Task: estimate the r²SCAN + spin-orbit coupling result for GeF2 (Pnma).
Answer: valence spin splitting 0.00 meV, valence spin splitting coefficient α 0.00 eV Å, conduction spin splitting 0.00 meV and conduction spin splitting coefficient α 0.00 eV Å

Task: estimate the r²SCAN + spin-orbit coupling result for CdAsBr (P2₁/m).
Answer: valence spin splitting 0.00 meV, valence spin splitting coefficient α 0.00 eV Å, conduction spin splitting 0.00 meV and conduction spin splitting coefficient α 0.00 eV Å

Task: estimate the r²SCAN + spin-orbit coupling result for CsHgBr₃ (C2/c).
Answer: valence spin splitting 0.00 meV, valence spin splitting coefficient α 0.00 eV Å, conduction spin splitting 0.00 meV and conduction spin splitting coefficient α 0.00 eV Å

Q: What does r²SCAN + spin-orbit coupling give for AgUNbO₆ (P3̄1c)?
A: The valence spin splitting is 0.00 meV, the valence spin splitting coefficient α is 0.00 eV Å, the conduction spin splitting is 0.00 meV and the conduction spin splitting coefficient α is 0.00 eV Å.

Task: estimate the r²SCAN + spin-orbit coupling result for CsHgBr₂ (I4̄2m).
Answer: valence spin splitting 0.00 meV, conduction spin splitting 0.00 meV and conduction spin splitting coefficient α 0.06 eV Å

Task: estimate the r²SCAN + spin-orbit coupling result for PbAcCuS₃ (P2₁/m).
Answer: valence spin splitting 0.00 meV, valence spin splitting coefficient α 0.00 eV Å, conduction spin splitting 0.00 meV and conduction spin splitting coefficient α 0.00 eV Å

Q: What does r²SCAN + spin-orbit coupling give for CH₃LiO₃ (Pna2₁)?
A: The valence spin splitting is 9 meV, the valence spin splitting coefficient α is 0.10 eV Å and the conduction spin splitting is 0.00 meV.

Q: What does r²SCAN + spin-orbit coupling give for wurtzite CdO (P6₃mc)?
A: The valence spin splitting is 0.00 meV, the valence spin splitting coefficient α is 0.23 eV Å, the conduction spin splitting is 0.00 meV and the conduction spin splitting coefficient α is 0.18 eV Å.

Q: What does r²SCAN + spin-orbit coupling give for K₂Ag₂SnTe₄ (Fmm2)?
A: The valence spin splitting is 18 meV, the valence spin splitting coefficient α is 0.34 eV Å, the conduction spin splitting is 6 meV and the conduction spin splitting coefficient α is 0.26 eV Å.

Task: estimate the r²SCAN + spin-orbit coupling result for C₁₀H₁₂BN₃O₂ (Pc).
Answer: valence spin splitting 0.00 meV and conduction spin splitting 0.00 meV

Q: What does r²SCAN + spin-orbit coupling give for ThNF (R3̄m)?
A: The valence spin splitting is 0.00 meV, the valence spin splitting coefficient α is 0.00 eV Å, the conduction spin splitting is 0.00 meV and the conduction spin splitting coefficient α is 0.00 eV Å.

Q: What does r²SCAN + spin-orbit coupling give for Fr₂MgTe₂ (Ibam)?
A: The valence spin splitting is 0.00 meV, the valence spin splitting coefficient α is 0.00 eV Å, the conduction spin splitting is 0.00 meV and the conduction spin splitting coefficient α is 0.00 eV Å.

Q: What does r²SCAN + spin-orbit coupling give for NaSn₄(PO₄)₃ (R3c)?
A: The valence spin splitting is 0.00 meV and the conduction spin splitting is 51 meV.

Task: estimate the r²SCAN + spin-orbit coupling result for Ca6N3I2Cl (P-3m1).
Answer: valence spin splitting 0.00 meV, valence spin splitting coefficient α 0.00 eV Å, conduction spin splitting 0.00 meV and conduction spin splitting coefficient α 0.00 eV Å

Q: What does r²SCAN + spin-orbit coupling give for hexagonal diamond Si?
A: The valence spin splitting is 0.00 meV, the valence spin splitting coefficient α is 0.00 eV Å, the conduction spin splitting is 0.00 meV and the conduction spin splitting coefficient α is 0.00 eV Å.

Task: estimate the r²SCAN + spin-orbit coupling result for LiNbFeSn (F4̄3m).
Answer: valence spin splitting 0.00 meV, conduction spin splitting 0.00 meV and conduction spin splitting coefficient α 0.05 eV Å

Q: What does r²SCAN + spin-orbit coupling give for La₃PSe₆ (Cmc2₁)?
A: The valence spin splitting is 0.00 meV, the conduction spin splitting is 5 meV and the conduction spin splitting coefficient α is 0.07 eV Å.

Q: What does r²SCAN + spin-orbit coupling give for Bi₄Te₂O₉Br₂ (P4mm)?
A: The valence spin splitting is 0.00 meV, the conduction spin splitting is 29 meV and the conduction spin splitting coefficient α is 0.61 eV Å.

Task: estimate the r²SCAN + spin-orbit coupling result for SrGeO₂S (Cmcm).
Answer: valence spin splitting 0.00 meV, valence spin splitting coefficient α 0.00 eV Å, conduction spin splitting 0.00 meV and conduction spin splitting coefficient α 0.00 eV Å

Q: What does r²SCAN + spin-orbit coupling give for Na₂ScInSi₄O₁₂ (C2)?
A: The valence spin splitting is 8 meV and the conduction spin splitting is 0.00 meV.

Q: What does r²SCAN + spin-orbit coupling give for Rb3Sn2Br4Cl3 (Imm2)?
A: The valence spin splitting is 9 meV, the valence spin splitting coefficient α is 0.39 eV Å, the conduction spin splitting is 37 meV and the conduction spin splitting coefficient α is 0.79 eV Å.

Q: What does r²SCAN + spin-orbit coupling give for Na₂TlTaO₄ (I4̄2m)?
A: The valence spin splitting is 4 meV, the conduction spin splitting is 84 meV and the conduction spin splitting coefficient α is 0.51 eV Å.

Task: estimate the r²SCAN + spin-orbit coupling result for C₂H₆O (Pc).
Answer: valence spin splitting 0.00 meV and conduction spin splitting 0.00 meV

Task: estimate the r²SCAN + spin-orbit coupling result for C₆H₁₂PN₃ (R3m).
Answer: valence spin splitting 0.00 meV and conduction spin splitting 0.00 meV